{"compound": "K₃Cl₂Br", "space_group": "Immm", "method": "PBE", "cell volume V (12 atoms) [Å³]": 409.5}
{"compound": "ordered Zr₀.₅Ti₀.₅O₂", "space_group": "Pmn2₁", "method": "rigid-ion Morse (force field)", "unit cell volume (12 atoms) [Å³]": 231.5}
{"compound": "Fe₄Pd₄Pt₅", "space_group": "I4/m", "method": "EAM (force field)", "volume of the conventional unit cell (Z = 2) [Å³]": 354.0, "volume per atom [Å³]": 13.62}
{"compound": "Ta₃Pd", "space_group": "Pm3̄n", "method": "PBEsol", "unit cell volume [Å³]": 135.3, "number of formula units Z": 2, "volume per atom [Å³]": 16.92}
{"compound": "ZrAu8", "space_group": "I4/mmm", "method": "MACE-MPA-0 (machine-learned potential)", "unit-cell volume (18 atoms) [Å³]": 331.5}
{"compound": "MgZnAsF", "space_group": "P3m1", "method": "SevenNet-0 (machine-learned potential)", "unit cell volume (4 atoms) [Å³]": 89.06, "volume per atom [Å³]": 22.26}
{"compound": "ordered MoVS₃.₅Te₀.₅", "space_group": "P3m1", "method": "PBE+D3(BJ)", "volume of the conventional unit cell [Å³]": 211.0, "number of atoms in the cell": 12, "volume per atom [Å³]": 17.59}
{"compound": "Li₂BiSbTe₄", "space_group": "Pmma", "method": "LDA", "unit-cell volume [Å³]": 449.9, "number of atoms in the cell": 16}
{"compound": "AuNiO2", "space_group": "R-3m", "method": "SevenNet-l3i5 (machine-learned potential)", "unit cell volume (hexagonal axes) [Å³]": 144.8, "number of atoms in the cell": 12}
{"compound": "ScSiSe", "space_group": "P4/nmm", "method": "r2SCAN", "cell volume [Å³]": 112.9, "number of atoms in the cell": 6}
{"compound": "GaAl3N4", "space_group": "P-43m", "method": "PBE", "cell volume [Å³]": 87.45, "number of formula units Z": 1, "volume per atom [Å³]": 10.93}
{"compound": "PbSe₂", "space_group": "I4/mcm", "method": "r2SCAN", "unit-cell volume [Å³]": 327.4, "number of atoms in the cell": 12}
{"compound": "Co₅N", "space_group": "I4/m", "method": "r2SCAN", "volume of the unit cell [Å³]": 121.1, "number of atoms in the cell": 12}
{"compound": "ScGaSb2", "space_group": "P3m1", "method": "PET-OMAD-S (machine-learned potential)", "cell volume [Å³]": 125.8, "number of formula units Z": 1, "volume per atom [Å³]": 31.44}
{"compound": "Cu₃ZnGa₃", "space_group": "R3̄m", "method": "r2SCAN", "unit cell volume (hexagonal axes, 42 atoms) [Å³]": 607.7}
{"compound": "InW₂N₅", "space_group": "P3", "method": "r2SCAN", "volume of the conventional unit cell [Å³]": 1499, "number of formula units Z": 10}